Computed values

SrRh2Bi2 (P3221) by PBEsol → cell volume (15 atoms) 390.2 Å³, volume per atom 26.01 Å³
Ca2La4Ti5O18 (R-3m) by r2SCAN → cell volume (hexagonal axes) 1036 Å³, number of atoms in the cell 87, volume per atom 11.91 Å³
MnS (R-3m) by PBEsol → cell volume (hexagonal axes) 95.94 Å³, number of atoms in the cell 6
Rh3PdZn4 (P4/mmm) by r2SCAN → cell volume (8 atoms) 107.5 Å³